formula; symmetry; case; method; result
YbUTa3Ge4; P21; no spin; DFT-r2SCAN; V/N 18.4 Å^3/atom
BC2Sc2; I4/mmm; -; DFT-r2SCAN; "modulus of rigidity 77.7 GPa; E 198 GPa"